We ran r2SCAN+rVV10 on mercury neptunium tin bromide (HgNpSnBr₆) [No. 149] and found that its electron mass (in the ab plane) is 21 m_e and its electron mass (along c) is 17 m_e.
We ran r2SCAN+rVV10 on cubic Ta (110) grown on hexagonal BeO (112̄0) and found that its shortest distance across is 2.21 Å and its interface dipole is 1.49 eV.
When iron indium telluride (FeIn₂Te₄) [No. 82] is calculated with r2SCAN+rVV10 shifted to the HSE06 gap, the refractive index at 589 nm (across c) is 3.26 and the refractive index at 589 nm (along c) is 3.08.
We ran r2SCAN with HSE06 band edges on Mg_Al in ScAlTeO₆ [No. 163] (remark: further charges may be stable) and found that its transition level above valence band (0/-1) is 1.21 eV and its transition level below conduction band (0/-1) is 4.09 eV.
We ran r2SCAN on calcium rhenium nitride (Ca₄ReN₅) [No. 79] and found that its hole mass (in the ab plane) is 5.0 m_e and its hole mass (along c) is 3.7 m_e.
We ran r2SCAN on an O_N-O_N pair in Si₂N₂O [No. 36] (remark: the host may rearrange around O_N–O_N(-1)) and found that its transition level above valence band (-1/-2) is 4.69 eV.
We ran r2SCAN on GaAl₃N₂As₂ [No. 8] (-0.5% biaxial strain in the (010) plane) and found that its volume is 15.6 Å³/atom.
When cubic Al (110) grown on cubic In₂O₃ (110), lattice match 2 is calculated with r2SCAN+rVV10 (remark: this method failed a lab check: work of separation), the work of separation is 2.34 J/m².
When the U-Ni-Ru-Al compound U₃NiRu₂Al₃ [No. 189] is calculated with r2SCAN, the bulk modulus is 132 GPa.
When the Ca-Ni-In compound CaNi₈In₃ [No. 160] is calculated with r2SCAN, the mean Bader charge (Ca) is 1.26 e, the mean Bader charge (Ni) is -0.34 e and the mean Bader charge (In) is 0.47 e.
We ran r2SCAN on a configurationally random alloy of Ti₀.₇₃₃Ta₀.₂₆₇C [No. 225] and found that its energy of formation is -0.96 eV/atom.
We ran r2SCAN+rVV10 on P4/mmm TiAlN2(001) [rock salt (100)] on Cmce Ba5Sb4(100) (remark: this method failed a lab check: work of separation) and found that its work of separation is 1.11 J/m².
We ran Meep, on r2SCAN+rVV10 on the In-Bi compound InBi [No. 216] and found that its wire grid's extinction ratio at 365 nm is 44.6 dB and its wire grid's transmittance at 365 nm is 62 %.
We ran r2SCAN on Ti2MoNi9 [P4/mmm] and found that its mean Bader basin volume (Ti) is 8.8 Å³, its mean Bader basin volume (Mo) is 13.2 Å³ and its mean Bader basin volume (Ni) is 11.9 Å³.
When cubic NiSi₂ (111) grown on rhombohedral MoS₂ (0001) is calculated with r2SCAN+rVV10 (remark: this method failed a lab check: work of separation), the work of separation is 0.44 J/m².
We ran hybrid HSE06, Reuss's bound at 300 K on Ti₂Si₂O₇ [No. 12] and found that its Reuss bulk modulus at 300 K by HSE06 is 157.4 GPa.
We ran r2SCAN on BaBiBO₄ [No. 11] and found that its mean electron mass is 0.71 m_e.
When Be2NiO3 [P42/mmc] is calculated with r2SCAN, the bulk modulus is 222 GPa.
We ran r2SCAN on a-Ni₀.₆₆Si₀.₃₄ (remark: a learned potential made the glass) and found that its density is 7.28 g/cm³.
When the V-Mn-Zn compound V₅Mn₂Zn₃ [No. 51] is calculated with r2SCAN, the energy of formation is -0.11 eV/atom.
When the Zr-Ir-Ni compound Zr₂Ir₃Ni₃ [No. 47] is calculated with BLYP (remark: doubtful: it includes the strain energy of another functional's geometry), the energy of formation is -0.60 eV/atom.
We ran MACE-MPA-0 (machine-learned potential) on V3Ni2 [I4/mmm] and found that its bulk modulus is 169 GPa.
When LaPdAs [P63/mmc] is calculated with HSE06 + SOC, the undoped conductivity over relaxation time (a, 300 K) is 36 ×10¹⁸ per Ω m s, the undoped conductivity over relaxation time (a, 600 K) is 41 ×10¹⁸ per Ω m s, the undoped conductivity over relaxation time (a, 900 K) is 49 ×10¹⁸ per Ω m s, the undoped conductivity over relaxation time (c, 300 K) is 7.6 ×10¹⁸ per Ω m s, the undoped conductivity over relaxation time (c, 600 K) is 9.7 ×10¹⁸ per Ω m s and the undoped conductivity over relaxation time (c, 900 K) is 13 ×10¹⁸ per Ω m s.
We ran r2SCAN on the Nb-Mo-Rh compound Nb₄MoRh₅ [No. 47] and found that its electrons per atom (filled shells, Nb 4d) is 4.1, its band centre from the Fermi level (filled shells, Nb 4d) is -2.51 eV, its electrons per atom (filled shells, Mo 4d) is 5.1, its band centre from the Fermi level (filled shells, Mo 4d) is -2.60 eV, its electrons per atom (filled shells, Rh 4d) is 8.2 and its band centre from the Fermi level (filled shells, Rh 4d) is -3.01 eV.
When the Y-Sc-Rh compound Y₂Sc₂Rh [No. 15] is calculated with r2SCAN, the density is 4.80 g/cm³.
When potassium silver bromide (K₅AgBr₆) [No. 12] is calculated with r2SCAN+rVV10, the mean electron mass is 0.42 m_e.
We ran r2SCAN on the (001) surface of Ag₂VO₂(AsO₄) [No. 2] (terminated by half a layer of O over Ag) and found that its outer atoms move out from slab middle (O) is 0.24 Å.
We ran HSE06+D3(BJ) on GeSn2S5Se [P3m1] and found that its theoretical smallest direct gap is 1.631 eV and its hole mass (harmonic mean over directions) is 0.664 m_e.
When gold cadmium aluminum sulfide (AuCd₂AlS₄) [No. 121] is calculated with r2SCAN, the lowest optical phonon at the zone centre (negative if imaginary) is -38.21 cm⁻¹.
When yttrium scandium aluminum silicide (YScAl₃Si₂) [No. 8] is calculated with r2SCAN, the interband ε2 (0.5 eV) is 37, the interband ε2 (0.75 eV) is 34, the interband ε2 (1 eV) is 33, the interband ε2 (1.25 eV) is 31, the interband ε2 (1.5 eV) is 29 and the interband ε2 (2 eV) is 28.
When AlB₂PAs₂ [No. 44] (-1% uniaxial strain along [010]) is calculated with r2SCAN, the volume is 15.7 Å³/atom.
We ran r2SCAN+rVV10 on Sr3Rh [Cmcm] and found that its field gradient Vzz (Rh) is -1.85 ×10²¹ V/m² and its field gradient's asymmetry (Rh) is 0.46.